DFT results

Compound, Functional, GB segregation free energy [eV], GB segregation energy at the energetically preferred site [eV], Misfit volume ΔV [Å³]
Sc-doped Pd at 900 K, DFT (r2SCAN), 0.003, -0.179, 2.874
Bi-doped Al at 900 K, DFT (r2SCAN), -1.02, -1.46, 19.3
Al-doped Au at 700 K, DFT (r2SCAN), -0.383, -0.325, -2.907
F-doped Pd at 700 K, DFT (r2SCAN), -0.724, -0.946, -3.049